[DFT-r2SCAN] LaSe₂O₆ (C2/c, No. 15): EFG tensor eigenvalue V_zz for La = -11.9 ×10²¹ V/m², quadrupole asymmetry parameter for lanthanum = 0.01, size of the La NMR quadrupolar coupling C_Q = 59.1 MHz, highest-frequency La NQR line = 12.7 MHz, EFG tensor eigenvalue V_zz for Se = -28.2 ×10²¹ V/m², quadrupole asymmetry parameter for selenium = 0.24
[DFT (LDA)] ordered BaS₀.₂₅Se₀.₇₅ (P4/mmm, No. 123) (remark: without LO-TO splitting): highest optical phonon frequency at Γ = 197 1/cm
[DFT-r2SCAN] Pd₂Ni₂TiZrHfAs₄ (Pm, No. 6): ρλ along the worst axis = 254 ×10⁻¹⁶ Ω m²
[MN15] Ga₇P₂As₅ (I4̄m2, No. 119): calculated largest spacing between adjacent energy levels near the Fermi level = 2.883 eV, calculated HOMO-LUMO gap = 2.883 eV
[DFT-r2SCAN] Mo₂Ti₆Zr (P3̄m1, No. 164): width of the hyperbolic region = 0.00 eV, average interband ε₂ between 800 and 2500 nm = 61
[WC] HfSb (P6₃/mmc, No. 194): electronic density of states near the Fermi level (within about 0.2 eV) = 0.374 states/eV per atom
[DFT-HSE06] Cr₂BiO₅ (P2₁2₁2₁, No. 19): calculated bandgap = 2.6 eV
[DFT-HSE06] FeCs₃F₆ (Fm3̄m, No. 225): calculated minimum direct band gap = 5.33 eV
[DFT (LDA)] MgSbS₂I (C2/m, No. 12): formation energy = -0.9 eV per atom
[DFT-r2SCAN] Pd₂NbTi (P4/mmm, No. 123): formation energy = -0.4 eV per atom
[a learned potential, harmonic, on a structure that the potential relaxed and DFT didn't] VMnKO₄ (R3̄, No. 148): lowest zone-center optical phonon frequency (MLIP, imaginary shown as negative) = 93 1/cm, highest zone-centre mode wavenumber from an ML force field neglecting LO/TO splitting = 935 1/cm, minimum phonon frequency over cell-doubling q-points with a machine-learned interatomic potential (negative values denote imaginary frequencies) = 28 1/cm, largest imaginary phonon frequency from a machine-learning potential (given as negative, 0 if none) = 0 1/cm, MLIP maximum phonon frequency = 939 1/cm, average phonon frequency from a machine-learning interatomic potential = 341 1/cm
[DFT-r2SCAN] AlZn₂Pd₅ (Pbam, No. 55): Pd 4d orbital occupancy per atom = 9.5, Pd 4d-band center vs. E_F (occupied states) = -3.03 eV, Zn 3d orbital occupancy per atom = 10, Zn 3d-band center vs. E_F (occupied states) = -7.20 eV, Al 3p orbital occupancy per atom = 2.2, Al 3p-band center vs. E_F (occupied states) = -3.87 eV
[r²SCAN+U] nickel niobate (C2/m, No. 12): hole effective mass along the b axis = 0.81 m0, hole effective mass along a direction 2° from [101] = 5.0 m0
[r²SCAN+rVV10] CsReBrCl3 (Ama2): electron effective mass m* = 37.00 m0
[r²SCAN+rVV10] Sr3Pd2Sb4 (C2/m): calculated band-gap energy (incl. SOC) = 0.00 eV
[DFT-HSE06] Mo₅Nb₄Ti (P4/mmm, No. 123), (110)-oriented surface, 4.5 Å thick film (remark: doubtful: it includes the strain energy of another functional's geometry): surface energy per unit area = 2.8 J/m^2